DFT results

At the r2SCAN with HSE06 band edges level, the S_N defect in NO3PSr2 (Pnma) shows a (+/-) transition level above the valence band of 3.62 eV and a (+/-) transition level below the conduction band of 1.62 eV. At the r2SCAN level, WRhPt2 (Pmmn) shows a compression modulus of 307 GPa. According to r2SCAN, InSr2Zn6 (P-3m1) has a modulus of elasticity in shear of 15.1 GPa, a Young's modulus (Y) of 41.1 GPa, a Poisson's coefficient ν of 0.36, a crystal density of 5.97 g/cm³, an incompressibility K of 50.3 GPa and a universal anisotropy of 7.0. According to r2SCAN+rVV10, hexagonal Ta3AlC2(0001) on a rhombohedral MgTiO3(01-12) substrate has a shortest nearest-neighbor distance across the interface of 2.06 Å and an interfacial dipole energy of 1.83 eV. At the PBEsol level, CdPb2Se4Sn (P2/m) (remark: without LO-TO splitting) shows a highest phonon wavenumber at q = 0 (without LO–TO splitting) of 148 cm⁻¹. At the r2SCAN level, Zr3NiC (Cmcm) shows a N(E_F) of 0.61 per eV per atom. According to r2SCAN, TiIrZnAl (F-43m) (remark: signs depend on the cell's orientation) has a 41 component of the linear electro-optic tensor r of 0.63 pm/V. At the r2SCAN level, C3Sc4Sn3Ta2 (C2/c) shows a ρλ figure of merit along the worst transport axis of 39.8 ×10⁻¹⁶ Ω m². At the r2SCAN level, CoMn2S8Ti2 (C2/m) shows an rms displacement of Ti along the a axis at 298 K of 0.110 Å, a square root of the b-axis mean-square displacement of Ti at 298 K of 0.110 Å, a 298 K rms displacement ⟨u_c²⟩^(1/2) of titanium atoms of 0.104 Å, an rms displacement of S along the a axis at 298 K of 0.092 Å, a square root of the b-axis mean-square displacement of S at 298 K of 0.086 Å and a 298 K rms displacement ⟨u_c²⟩^(1/2) of sulfur atoms of 0.088 Å. According to r2SCAN+rVV10, cubic Ca(111) on a rhombohedral KLaTe2(0001) substrate, coincidence cell 2 has a shortest nearest-neighbor distance across the interface of 3.92 Å and an interfacial dipole energy of 0.790 eV. At the HLE16 level, CaHOBr (P63mc) (on the lattice of SrHOBr) shows a mean high-frequency relative permittivity of 2.504, a long-wavelength index of refraction (isotropic average) of 1.583 and a birefringence Δn (n_e − n_o) of -0.004. At the r2SCAN level, Y3Ni3In (Cmcm) shows a CIELAB lightness of 79, an a* of 0.00, a color parameter b* of 1 and a CIELAB chroma of 1.